Formula	Symmetry	System	Method	Remark	Result
CrMn2Se6V	R3, #146	T/K = 600	r²SCAN	metallic, and in good metals electrons carry most of the heat; the lattice part leaves out scattering by electrons, so may be too high	lattice thermal conductivity 2.4 W/(m K); isotopically pure lattice thermal conductivity 2.4 W/(m K); lattice thermal conductivity in 100 nm grains 1.9 W/(m K); lattice thermal diffusivity 1.2 mm²/s; isochoric heat capacity 1.99 MJ/(m³ K); heat capacity weighted anharmonic linewidth percent of frequency 2.9
Mn3N	P6322, #182	-	GGA-PBEsol	-	lattice constant a 4.514 Å; lattice constant c 4.264 Å; density 7.891 g/cm³; mean distance to the nearest neighbour 1.871 Å
SrInAsO	P63mc	-	HSE06 with spin–orbit coupling	-	undoped Seebeck coefficient (900 K) -475 μV/K
AuCuZn5	Imma, #74	-	r²SCAN	-	mean Bader basin volume (Cu) 13.2 Å³; mean Bader basin volume (Au) 22.4 Å³; mean Bader basin volume (Zn) 13.7 Å³
hexagonal In2S4Zn	P63mc, #186	-	r2SCAN+rVV10 and r2SCAN	-	largest shear thickness coupling k2 5.0 %; largest clamped film e31f 0.16 C/m²; largest harvesting figure 0.25 GPa
La2Zn2Ge3	Cmcm	-	r²SCAN	-	electrons per atom (filled shells, Ge 4s) 1.4; band centre from the Fermi level (filled shells, Ge 4s) -8.84 eV; electrons per atom (filled shells, Ge 4p) 3.1; band centre from the Fermi level (filled shells, Ge 4p) -2.99 eV
BrHoO4W	P-1, #2	-	HSE	4f levels left out	calculated least direct gap 3.95 eV; calculated band gap with spin-orbit coupling 3.63 eV; calculated least direct gap with spin-orbit coupling 3.87 eV
Ag3Rh3Ru2	Pmm2, #25	-	SevenNet-l3i5 (machine-learned potential)	-	bulk modulus 161 GPa